Simulation summary

1. BaYCuTe₂Se in Cmcm: r2SCAN and r2SCAN+rVV10 highest polar longitudinal optical phonon frequency 214 cm^-1
2. Be2SnPbSb4 in I-4: PET-OMAD-S (machine-learned potential) atomic volume 28 Å^3/atom
3. alpha-Ga₄GeO₈, uniaxial [010] strain of +1.5%: MACE-MPA-0 (machine-learned potential) ΔE vs. the undeformed cell 2.002 meV/atom, uniaxial stress (+ tensile, − compressive) 3.728 GPa
4. WFePd₁₄ in P4/mmm: r2SCAN net magnetic moment μ 0.3 μB/atom
5. Co₂SiO₄ in Pnma: MS2 net magnetic moment μ 0.0 μB/atom
6. ordered Sc₀.₄Ga₀.₆N in Pmn2₁: r2SCAN theoretical band-gap energy 0.9 eV
7. Mg₂AgGaTe₃Se in Cm: LMBJ (remark: doubtful) effective mass of electrons 0.22 m₀
8. Ho(SO₄)(OH) in P2₁/c: r2SCAN shifted to the HSE06 gap zero-frequency electronic refractive index 1.70, ion-clamped dielectric constant 2.89, real part of the complex refractive index at 589 nm 1.71, optical birefringence (λ → ∞) 0.013, birefringence (λ = 589 nm) 0.014, constringence 75
9. Sr₃Ag₂Bi₃ in Cmcm: r2SCAN+rVV10 reflectance at a wavelength of 450 nm 48 %, reflectance at a wavelength of 550 nm 41 %, reflectance at a wavelength of 633 nm 41 %, reflectance at a wavelength of 650 nm 40 %
10. BiCuOS in P4/nmm, (101) face: r2SCAN surface formation energy 0.5 J/m^2
11. InAl₃P₂Sb₂ in R3m: PBEsol+D3(BJ)+SOC atomic volume 25 Å^3/atom
12. LiAg2Br3 in Cc: r2SCAN+rVV10 energy separation between the two highest valence bands 0.03 eV
13. ErPdAs in Pnma: r2SCAN number of 5d electrons per erbium atom in filled states 2.1, number of 4d electrons per palladium atom in filled states 9.3, Pd 4d-band center vs. EF (occupied states) -3.61 eV, number of 4s electrons per arsenic atom in filled states 1.5, As 4s-band center vs. EF (occupied states) -12.08 eV, number of 4p electrons per arsenic atom in filled states 3.8
14. BaBe₂MgB₂O₆F₂ in P-3: r2SCAN directionally averaged hole effective mass (harmonic mean) 1.632 m₀
15. LiTaO₃ in P-1, T = 300 K: r2SCAN intragrain lattice thermal conductivity along a for a grain size of 100 nm 4.3 W/(m K), b-axis lattice thermal conductivity of a single 100 nm grain 2.5 W/(m K), lattice thermal conductivity κL of an individual 100 nm crystallite along the c axis 4.9 W/(m K)
16. Ti₂S in Pnnm: PBEsol phonon energy ħω below which 50% of the resistivity ρ(77 K) arises 22 meV